Calculated properties

Q: What does r²SCAN give for In12YCa3 (P4/mmm, no. 123)?
A: The hyperbolic spectral bandwidth Δ(ħω) is 0.00 eV and the average imaginary part of the interband relative permittivity (800–2500 nm) is 57.

Q: What does r²SCAN give for AgPdMg4La2 (Amm2, no. 38)?
A: The hyperbolic spectral bandwidth Δ(ħω) is 0.00 eV and the average imaginary part of the interband relative permittivity (800–2500 nm) is 38.

Q: What does r²SCAN give for In2Ag4Ba3 (C2/m, no. 12)?
A: The hyperbolic spectral bandwidth Δ(ħω) is 0.00 eV and the average imaginary part of the interband relative permittivity (800–2500 nm) is 36.

Q: What does r²SCAN give for ZnPtLa (P-62m, no. 189)?
A: The hyperbolic spectral bandwidth Δ(ħω) is 0.00 eV and the average imaginary part of the interband relative permittivity (800–2500 nm) is 40.

Task: estimate the r²SCAN result for Zn2Ag9Ba3 (Immm, no. 71).
Answer: hyperbolic spectral bandwidth Δ(ħω) 0.00 eV and average imaginary part of the interband relative permittivity (800–2500 nm) 36

Q: What does r²SCAN give for Pt2Rh3Mo4 (C2/m, no. 12)?
A: The hyperbolic spectral bandwidth Δ(ħω) is 0.00 eV and the average imaginary part of the interband relative permittivity (800–2500 nm) is 74.

Task: estimate the r²SCAN result for In2Ag5Ca (Immm, no. 71).
Answer: hyperbolic spectral bandwidth Δ(ħω) 0.00 eV and average imaginary part of the interband relative permittivity (800–2500 nm) 36

Q: What does r²SCAN give for Sn4Cu2Rh (R-3m, no. 166)?
A: The hyperbolic spectral bandwidth Δ(ħω) is 0.00 eV and the average imaginary part of the interband relative permittivity (800–2500 nm) is 32.

Q: What does r²SCAN give for Ga2Rh4Sr3 (C2/m, no. 12)?
A: The hyperbolic spectral bandwidth Δ(ħω) is 0.00 eV and the average imaginary part of the interband relative permittivity (800–2500 nm) is 27.

Task: estimate the r²SCAN result for AlPd2Sc2 (C2/c, no. 15).
Answer: hyperbolic spectral bandwidth Δ(ħω) 0.00 eV and average imaginary part of the interband relative permittivity (800–2500 nm) 45

Task: estimate the r2SCAN+rVV10 result for AsN2Se2 (C2/m, no. 12).
Answer: hyperbolic spectral bandwidth Δ(ħω) 0.63 eV and average imaginary part of the interband relative permittivity (800–2500 nm) 2.3

Task: estimate the r²SCAN result for ZnPt2RhMg2Y3 (Amm2, no. 38).
Answer: hyperbolic spectral bandwidth Δ(ħω) 0.00 eV and average imaginary part of the interband relative permittivity (800–2500 nm) 43